First-principles data

- BaSnS2 (space group #14): AM05 calculated band-gap energy 1.61 eV [measured: band gap = 2.4 eV (monoclinic)]
- FeCo2InC (space group #123): r2SCAN mean net atomic charge of Fe from Bader analysis 0.50 e, mean net atomic charge of Co from Bader analysis 0.20 e, mean net atomic charge of In from Bader analysis 0.40 e, mean net atomic charge of C from Bader analysis -1.29 e
- KZnBe3F9(11-20) surface (space group #188), half a layer of Be2F4 termination above F: r2SCAN surface energy σ 0.73 J/m2
- Zr8C3N4 (space group #166): r2SCAN E_f -1.50 eV/atom
- C12H24MnN6O2S4 (space group #14), at 2 GPa: HSE06+D3(BJ) maximum local spin moment 4.546 μ_B
- GdYN2 (space group #166): r2SCAN net magnetization 1.75 μB per atom
- AcCuIO6 (space group #5): r2SCAN NV (300 K) 4.1e+20 cm⁻³, energy separation to the next valence band of the same spin 1.03 eV, energy offset to the valence-band maximum of the other spin channel 0.54 eV
- MgPdCuGa (space group F-43m): r2SCAN elastic modulus c11 138 GPa, elastic modulus c12 110 GPa, elastic modulus c44 68.6 GPa
- Mg4ZrN4 (space group P-1), N vacancy, site 2i at 0.02 0.32 0.88: r2SCAN with HSE06 band edges (remark: further charges may be stable) number of unpaired electrons in the +3 charge state 0.00, number of unpaired electrons in the +2 charge state 1, number of unpaired electrons in the +1 charge state 0.00
- Ga4SeS3Te2 (space group #8): LDA E_f -0.61 eV/atom
- K2CrF5 (space group #15): r2SCAN+U electron effective mass along [001] 1.0 m_e
- Rh2CuNiAl2 (space group Cmcm): r2SCAN D(E) averaged from about 0.4 eV below to about 0.4 eV above EF 0.520 states/eV per atom, E − E(Fmm2 ordering) -13.21 meV atom⁻¹
- CoNiS3 (space group R-3): LAK D(E) averaged from about 0.2 eV below to about 0.2 eV above EF 0.698 states/eV per atom
- trinickel boride (space group #62): r2SCAN ⟨V_Bader⟩(Ni) 9.9 Å3, ⟨V_Bader⟩(B) 6.9 Å3
- Li3V2F8 (space group #14): r2SCAN+U V magnetic moment 1.88 μ_B
- Bi2MnPd3O8 (space group P-1): r2SCAN+U N(EF) with SOC 0.26 per eV per atom
- MnFeRhGe (space group #216), -1.6% biaxial strain in the (111) plane: HISS (remark: doubtful: the cells may be in different spin or electronic states, so their differences needn't come from the stated change) net magnetization 1.60 μB per atom
- Rb3GdP2S8 (space group #4): r2SCAN+rVV10 number of 4p electrons per rubidium atom in filled states 6.0, occupied Rb 4p band centre relative to the VBM -10.23 eV, number of 5d electrons per gadolinium atom in filled states 1.8, number of 4f electrons per gadolinium atom in filled states 7.1, occupied Gd 4f band centre relative to the VBM -4.57 eV, number of 3p electrons per phosphorus atom in filled states 2.8
- NaTlBe2F6 (space group #15): r2SCAN electron effective mass 0.82 m_e
- CuSn2S4 (space group #227): r2SCAN optical reflectivity R at 450 nm 29 %, optical reflectivity R at 550 nm 28 %, optical reflectivity R at 633 nm 28 %, optical reflectivity R at 650 nm 28 %
- Hf3CBi (space group #63): r2SCAN ⟨V_Bader⟩(Hf) 16.0 Å3, ⟨V_Bader⟩(C) 14.9 Å3, ⟨V_Bader⟩(Bi) 31.1 Å3
- wurtzite AlN (space group P63mc), interstitial Ni: HSE06 zero-phonon transition energy for hole capture by the q = 0 defect 3.00 eV, structural relaxation energy after a defect of charge 0 captures a hole 0.95 eV, mean energy of the phonons coupled to hole capture by a centre of charge 0 78 meV, Huang–Rhys factor (lower bound) for hole capture in the 0 charge state 12.2, classical barrier for nonradiative hole capture in charge state 0 1.10 eV, peak photon energy emitted if hole capture by the 0 charge state is radiative 2.05 eV
- LiCrO3F (space group #12): r2SCAN shifted to the HSE06 gap direct optical absorption onset E_onset at 1 μm⁻¹ 4.45 eV, calculated absorption edge offset above Eg 0.19 eV, direct optical absorption onset E_onset at 10 μm⁻¹ 4.57 eV, α_direct at λ = 589 nm 0.00 per μm, ideal PCE at 0.5 μm absorber thickness (direct transitions only) 0.0 %
- rubidium hydride (space group #221): r2SCAN E_f -0.22 eV/atom [measured: RbH (Fm-3m): formation enthalpy = -52.3 kJ/mol, or -0.271 eV/atom (single crystal, 298 K)]